Crystal	Symmetry	Functional	Total spin moment per formula unit [μB]
EuHBr	P4/nmm	GGA-PBEsol	7.00